First-principles data

Ca2Rh3Al [R-3m, rhombohedral] by r2SCAN meta-GGA → mass density 6.49 g/cc, decomposition energy (negative if stable) 3 meV atom⁻¹, energy of cohesion 4.66 eV atom⁻¹, density of states at the Fermi level 0.42 per eV per atom
CaGaB3O7 [Cmme, orthorhombic] by r2SCAN meta-GGA → K/μ 1.65, longitudinal wave velocity 9.31 km s⁻¹, shear sound velocity 5.39 km s⁻¹, average sound velocity 5.98 km s⁻¹, Debye temp. 864 K, minimum lattice contribution to the thermal conductivity 2.6 W m⁻¹ K⁻¹
KNaNbOF5 [P4/nmm] by r2SCAN meta-GGA → valence-band Fröhlich constant 21.6, effective LO phonon energy ħω_LO 43 meV
Re3H [P-3m1, trigonal] by r2SCAN meta-GGA → heat of formation 0.02 eV atom⁻¹